| Crystal | Symmetry | Method | Result |
|---|---|---|---|
| monoclinic Ru3Co2Al5 | P2/m | r²SCAN | conventional cell volume (Z = 1) 125.5 Å³; volume per atom 12.55 Å³ |
| hexagonal FeNi4Rh | P6/mmm | r²SCAN | conventional cell volume (Z = 1) 69.18 Å³ |
| WC-type molybdenum mononitride | P-6m2 | GGA-PBE | conventional cell volume (Z = 1) 20.39 Å³ |
| tetragonal lutetium oxychloride (LuOCl) | P4/nmm | GGA-PBE | conventional cell volume (6 atoms) 117.9 Å³; volume per atom 19.65 Å³ |
| rhombohedral Pb4HgSeTe4 | R3m | GGA-PBE | conventional cell volume (hexagonal axes, Z = 3) 1002 Å³ |
| monoclinic Li2HgSiS3Te | Cm | MACE-MPA-0 (machine-learned potential) | conventional cell volume (Z = 2) 376.6 Å³ |
| Ca2Mg3Cu2 | Cmmm | r²SCAN | conventional cell volume 327.5 Å³; number of formula units Z 2 |
| orthorhombic Sr2Au3Sb | Fmmm | r²SCAN | conventional cell volume 1293 Å³; number of formula units Z 8 |
| tetragonal silica (SiO2) | I41/amd | PBE+D3 | conventional cell volume (12 atoms) 105.6 Å³; volume per atom 8.800 Å³ |
| cubic Sr2AlAsO6 | Fm-3m | vdW-DF-cx | conventional cell volume (Z = 4) 433.5 Å³; volume per atom 10.84 Å³ |
| orthorhombic MgCd2HgO4 | Cmmm | GGA-PBEsol | conventional cell volume 198.3 Å³; number of atoms in the cell 16 |
| orthorhombic Hf3Ag2AuZn6 | Immm | SOGGA | conventional cell volume 378.9 Å³; number of atoms in the cell 24; volume per atom 15.79 Å³ |
| hexagonal Ti6Ga2As | P-62m | r²SCAN | conventional cell volume (Z = 1) 146.9 Å³ |
| In3GaAlAs5 | R3m | MACE-MPA-0 (machine-learned potential) | conventional cell volume (hexagonal axes) 815.5 Å³; number of formula units Z 3 |
| orthorhombic Ba2Ga2Se5 | Pbca | r²SCAN+rVV10 | conventional cell volume 2066 Å³; number of formula units Z 8 |
| cubic Pd3Pb | Pm-3m | B3LYP | conventional cell volume (Z = 1) 71.76 Å³ |